Calculated properties

BLYP run on orthorhombic VTiO4 in Pmc2_1, +0.75% biaxial strain in the (001) plane finished: density of states within about 0.4 eV of the Fermi energy = 0.212 states/eV per atom, spin polarisation in the vicinity of the Fermi level = 77.32 %, largest on-site spin moment = 0.981 Bohr magnetons
r²SCAN with HSE06 band edges run on HP2-SiS2, titanium at the silicon position, site 4e at 0.37 0.13 0.0 finished: no-phonon line energy for hole trapping by the defect in charge state -1 = 2.98 eV, lattice relaxation energy for hole capture by the -1 charge state = 0.38 eV, mean energy of the phonons coupled to hole capture by a centre of charge -1 = 48 meV, Huang–Rhys factor S (lower bound, hole capture, q = -1) = 8.0, classical NMP hole-capture barrier (initial charge state -1) = 4.38 eV, PL band maximum ħω_max for radiative capture of a VBM hole in charge state -1 = 2.60 eV
vdW-DF2 run on tetragonal Cs2GeCl5Br in I4mm (remark: doubtful) finished: direction-averaged hole mass mh (harmonic mean) = 1.422 m0
r²SCAN run on cubic WV3 in Fm-3m finished: B0 = 192 GPa
N12 run on Ti2MnPd2CoAl2 in P-4m2 (remark: doubtful) finished: largest on-site spin moment = 0.362 Bohr magnetons
r²SCAN run on Sr2Eu(PO4)2 in R-3m finished: ΔE to next VB (same spin) = 0.00 eV
r²SCAN+rVV10 run on BaSrNi3 in P3m1 finished: CIELAB lightness L* = 74, a* value = 2, CIE 1976 b* coordinate = 0.00, metric chroma C*ab = 2
r²SCAN run on Ca10(PO4)6S in P-3 finished: theoretical density = 3.15 g cm⁻³, decomposition energy (negative if stable) = -19 meV/atom, cohesive energy = 5.86 eV atom⁻¹